| formula | space group | functional | result |
|---|---|---|---|
| Hf5Sc5Si6 | Amm2 | DFT (r2SCAN) | total magnetization 0.00 μB per formula unit |
| Heusler Co2TiSi | - | DFT (r2SCAN) | magnetic moment 2.0 μB per formula unit |